formula & space group & functional & remark & result \\
\hline
HgBa5Sb3 & P63/mcm, #193 & r²SCAN & - & volume of the unit cell (Z = 2) 715.7 Å³ \\
Zn4Sn3GeN8 & P1 & r²SCAN & - & volume of the unit cell 206.7 Å³; number of formula units Z 1 \\
LaBi & Fm-3m & PBEsol & - & volume of the unit cell 281.4 Å³; number of formula units Z 4 \\
SnIn2Pd3La3 & Amm2, #38 & r²SCAN & - & volume of the unit cell (18 atoms) 433.6 Å³; volume per atom 24.09 Å³ \\
AlCuMgLi & F-43m, #216 & r²SCAN & - & volume of the unit cell 241.4 Å³; number of formula units Z 4 \\
V2NbTaO10 & Amm2, #38 & SevenNet-l3i5+D3(BJ) (machine-learned potential) & - & volume of the unit cell 448.3 Å³; number of atoms in the cell 28; volume per atom 16.01 Å³ \\
CsHgPuS3 & Cmcm & r2SCAN+rVV10 & - & volume of the unit cell 693.4 Å³; number of atoms in the cell 24 \\
NaAlGe & P4/nmm & SevenNet-l3i5 (machine-learned potential) & - & volume of the unit cell 129.6 Å³; number of formula units Z 2 \\
spinel tin nitride & Fd-3m, #227 & PBEsol & - & volume of the unit cell (56 atoms) 739.2 Å³ \\
Ir9CeLa2 & R3m, #160 & PET-OMat-S (machine-learned potential) & - & volume of the unit cell (hexagonal axes) 667.3 Å³; number of atoms in the cell 36 \\
LaFCl2 & P63/mmc & PET-MAD-S 1.6+D3(BJ) (machine-learned potential) & - & volume of the unit cell (8 atoms) 185.8 Å³ \\
lithium gallate (LiGaO2) & P41212, #92 & PBEsol & - & volume of the unit cell 182.4 Å³; number of atoms in the cell 16; volume per atom 11.40 Å³ \\
rhombohedral cadmium metastannate & - & r²SCAN & - & volume of the unit cell (hexagonal axes, 30 atoms) 390.0 Å³ \\
AgNaTe & P4/nmm, #129 & PBE & - & volume of the unit cell 157.4 Å³; number of formula units Z 2 \\
SnNiMgLi & F-43m, #216 & r²SCAN & - & volume of the unit cell 245.4 Å³; number of atoms in the cell 16; volume per atom 15.34 Å³ \\
ordered Sn0.5Ge0.5O2 & P21/c, #14 & MACE-MPA-0 (machine-learned potential) & - & volume of the unit cell (12 atoms) 122.2 Å³ \\
rock-salt zirconium nitride & - & LDA & - & volume of the unit cell 92.65 Å³; number of atoms in the cell 8; volume per atom 11.58 Å³ \\
Ti3NO2 & P-3m1 & r²SCAN & - & volume of the unit cell 57.94 Å³; number of formula units Z 1 \\
YScTa2O8 & P2 & PBEsol & - & volume of the unit cell 144.9 Å³; number of atoms in the cell 12; volume per atom 12.07 Å³ \\
Ag3SeF & R3, #146 & r²SCAN & - & volume of the unit cell (hexagonal axes) 303.3 Å³; number of atoms in the cell 15 \\
SnTl6I10 & P-31c, #163 & r²SCAN & - & volume of the unit cell 1341 Å³; number of formula units Z 2; volume per atom 39.45 Å³ \\
SbOCl & P4/nmm & SevenNet-l3i5 (machine-learned potential) & doubtful: it relaxed to a cell whose proportions differ from the given one's by over 8% & volume of the unit cell (Z = 2) 118.7 Å³ \\
AlGa3N4 & Pm, #6 & GFN1-xTB (tight binding) & - & volume of the unit cell 102.4 Å³; number of formula units Z 1; volume per atom 12.80 Å³ \\
Co7ZrLa12 & R-3, #148 & r²SCAN & - & volume of the unit cell (hexagonal axes, Z = 3) 1677 Å³ \\
AuCu3-type ScIn3 & Pm-3m & r²SCAN & - & volume of the unit cell (Z = 1) 90.56 Å³; volume per atom 22.64 Å³ \\
SnPd4In & Cmmm & PBEsol & - & volume of the unit cell 195.4 Å³; number of atoms in the cell 12; volume per atom 16.28 Å³ \\
FeMnP2 & Pmn21, #31 & PBEsol & - & volume of the unit cell (8 atoms) 88.13 Å³ \\
RuNb3 & P4/mmm, #123 & r²SCAN & - & volume of the unit cell 66.74 Å³; number of formula units Z 1 \\
PbIn2CdAs4 & I-42m, #121 & PBEsol & - & volume of the unit cell 461.2 Å³; number of formula units Z 2 \\
ordered PbGe3.5Si0.5 & Cm, #8 & HSE06 & - & volume of the unit cell 514.6 Å³; number of atoms in the cell 20 \\
ordered SrTe0.5S0.5 & P4/mmm, #123 & r2SCAN+rVV10 & - & volume of the unit cell (4 atoms) 129.8 Å³; volume per atom 32.44 Å³ \\
HgCu2S2 & Amm2, #38 & r²SCAN & - & volume of the unit cell (Z = 4) 381.8 Å³ \\